First-principles data

amorphous Y2O3, interstitial O, mean over sites; HSE06 (remark: this method failed its lab check; a learned potential made the glass); charge-state transition level (0/-) referenced to the VBM 2.10 eV; charge-state transition level (0/-) under the CBM 3.10 eV; charge-state transition level (-/2-) referenced to the VBM 1.23 eV; charge-state transition level (-/2-) under the CBM 3.96 eV; charge-state transition level (0/2-) referenced to the VBM 1.67 eV; charge-state transition level (0/2-) under the CBM 3.53 eV
orthorhombic GeSe(001) with a cubic Cu$_3$VS$_4$(110) overlayer; r2SCAN+rVV10; closest atomic contact across the interface 2.36 Å
orthorhombic Br$_2$GeSe (Pnna, no. 52); r2SCAN+rVV10; EFG tensor eigenvalue V$_{zz}$ for Ge -4.15 ×10²¹ V/m²; EFG asymmetry parameter η at the Ge site 0.70; absolute value of the nuclear quadrupole coupling constant of germanium 19.7 MHz; Ge NQR frequency ν$_{NQR}$ (highest line) 3.14 MHz; EFG tensor eigenvalue V$_{zz}$ for Se -48.5 ×10²¹ V/m²; EFG asymmetry parameter η at the Se site 0.33
tetragonal LaNi$_4$Si$_2$ (I4/mcm, no. 140), (101) surface, 10.3 Å film; HSE06; work function φ 3.22 eV